{"compound": "SrCu4Ag8", "space_group": "I4/mmm", "method": "DFT-r2SCAN", "unit cell volume [Å³]": 442.3, "number of atoms in the cell": 26}
{"compound": "Zr3NbCN2", "space_group": "Imm2", "method": "DFT-PBEsol", "volume of the unit cell (Z = 2) [Å³]": 186.1}